RbNb4O10 [C2/m]
functional: DFT-r2SCAN
remark: the magnetic order is undecided
maximum local magnetic moment: 0.12 μ_B
magnetisation μ_0M: 0.04 T
abs((N_↑ − N_↓)/(N_↑ + N_↓)) at E_F: 51 %
min(E_non-FM) − E_FM: 4 meV per magnetic atom

CuCoO(AsO4) [Pnnm]
functional: r2SCAN+U+rVV10
maximum local magnetic moment: 2.34 μ_B
magnetisation μ_0M: 0.00 T
min(E_non-FM) − E_FM: -54 meV per magnetic atom